At the PBE level, PdNi3GeSi3 in Pm shows a cell volume V (Z = 1) of 106.8 Å³ and a volume per atom of 13.34 Å³.